{"compound": "KTi2Bi2H", "space_group": "P4/mmm", "method": "GGA-PBEsol", "volume of the conventional unit cell (6 atoms) [Å³]": 138.4, "volume per atom [Å³]": 23.06}
{"compound": "copper germanide Cu₇Ge", "space_group": "Fm-3m", "method": "rMS-RPBEl", "unit cell volume (32 atoms) [Å³]": 381.3, "volume per atom [Å³]": 11.92}
{"compound": "Zr₂MoWGe₄Si₄", "space_group": "C222", "method": "r²SCAN", "cell volume V [Å³]": 383.7, "number of formula units Z": 2, "volume per atom [Å³]": 15.99}
{"compound": "InF3", "space_group": "R-3c", "method": "PET-MAD-S 1.6 (machine-learned potential)", "conventional cell volume (hexagonal axes) [Å³]": 347.3, "number of atoms in the cell": 24}
{"compound": "Hf₃C₂N", "space_group": "P-3m1", "method": "HSEsol+SOC", "cell volume V (Z = 1) [Å³]": 71.78, "volume per atom [Å³]": 11.96}
{"compound": "scandium gallium nitride ScGaN₂", "space_group": "R-3m", "method": "PET-MAD-S 1.6 (machine-learned potential)", "unit-cell volume (hexagonal axes) [Å³]": 124.0, "number of formula units Z": 3, "volume per atom [Å³]": 10.34}
{"compound": "CuMgSi₃N₅", "space_group": "Cc", "method": "r2SCAN+rVV10", "volume of the conventional unit cell (40 atoms) [Å³]": 406.8}
{"compound": "Sc₆Sb₅Te", "space_group": "C2/m", "method": "r²SCAN", "cell volume V (24 atoms) [Å³]": 610.7}